* ScFeO3 (Amm2, #38): r2SCAN+SOC (remark: not the ground state) total spin moment 5.00 μB/formula unit
* LaGaBi2 (P6/mmm, #191): r2SCAN+rVV10 magnetic moment 0.00 μB per formula unit